Formula  Symmetry  Functional  Density-of-states mass of the electrons in HSE06 [mₑ]
Sr$_{4}$GeSi$_{3}$O$_{16}$H$_{8}$  P1, triclinic  HSE06 with spin-orbit coupling where it matters, at 300 K  0.47